Simulation summary

intermetallic BaSr2Al9 (#166) | DFT (r2SCAN) | Al–Al nearest-neighbor distance: 2.75 Å | shortest Sr–Al bond length: 3.37 Å | shortest Ba–Al bond length: 3.40 Å
lithium tantalum oxide (LiTa3O8) (#15), C_O, frac. coords [0.12, 0.32, 0.08], Wyckoff symbol 8f | r2SCAN with HSE06 band edges | (4+/2+) defect level above the top of the valence band: 2.68 eV | (4+/2+) defect level below the bottom of the conduction band: 2.26 eV | (2+/1+) defect level above the top of the valence band: 3.06 eV | (2+/1+) defect level below the bottom of the conduction band: 1.88 eV
YZrO3 (C2) | r2SCAN shifted to the HSE06 gap | index of refraction along b at a wavelength of 589 nm: 2.42 | refractive index at 589 nm in a direction 14° from the a axis: 2.61 | n (λ = 589 nm, E at 58° to c): 3.02
half-Heusler ZrNiSn (F-43m) | DFT (r2SCAN) | average QTAIM atomic volume of Zr: 15.1 Å3 | average QTAIM atomic volume of Ni: 17.4 Å3 | average QTAIM atomic volume of Sn: 24.7 Å3
barium strontium uranium oxide (Ba2SrUO6) (#148) | DFT (r2SCAN) | calculated minimum direct band gap with spin-orbit coupling: 2.23 eV
4H-SiC (#186), Ga_Si-Ga_Si pair | DFT (r2SCAN) | binding energy of the complex ((Ga_Si–Ga_Si)⁰ from Ga_Si⁰ + Ga_Si⁰, energy released on pairing): 0.14 eV | binding energy of the complex ((Ga_Si–Ga_Si)¹⁻ from Ga_Si¹⁻ + Ga_Si⁰, energy released on pairing): 0.08 eV | binding energy of the complex ((Ga_Si–Ga_Si)²⁻ from Ga_Si¹⁻ + Ga_Si¹⁻, energy released on pairing): -0.55 eV
Ti3Tc deposited on HfSiO4 | r2SCAN with HSE06 band edges (remark: a learned potential made the glass; doubtful) | p-type Schottky barrier: 4.79 eV
CrGeSe3 (R-3), at 300 K | r2SCAN+rVV10 | third- to second-order force ratio F3/F2 in percent at classical thermal displacements: 16 | 100 × τ_4ph⁻¹/τ_total⁻¹ for heat-carrying modes: 3 | coherences' conductivity κC as a percentage of total lattice thermal conductivity: 1
Ru2ZrAl (P4/mmm) | DFT (r2SCAN) | average QTAIM atomic volume of Ru: 21.2 Å3 | average QTAIM atomic volume of Zr: 12.3 Å3 | average QTAIM atomic volume of Al: 6.6 Å3
lead selenide (PbSe3) (#11), positive charge carriers (holes) | HSE06 + SOC | S at carrier concentration 1e+18 cm⁻³ and T = 600 K: 254 uV/K | S at carrier concentration 1e+19 cm⁻³ and T = 600 K: 403 uV/K | S at carrier concentration 1e+20 cm⁻³ and T = 600 K: 229 uV/K | S at carrier concentration 1e+21 cm⁻³ and T = 600 K: 74 uV/K
amorphous Ge0.09As0.15Te0.56S0.2 | r2SCAN+rVV10 (remark: a learned potential made the glass; its conductivities tend to be high) | Cahill minimum lattice thermal conductivity at 300 K: 0.25 W/(m K) | Cahill minimum lattice thermal conductivity κ_min at high temperature: 0.26 W/(m K) | vL: 2.25 km/s | shear-wave velocity VS: 1.23 km/s
intermetallic In2Sn2Bi (#164) | r2SCAN+rVV10 | Bi-site Vzz: -15.4 ×10²¹ V/m² | bismuth electric field gradient (EFG) asymmetry parameter: 0.00 | abs(CQ) for Bi: 157 MHz | highest ν_NQR(Bi): 26.2 MHz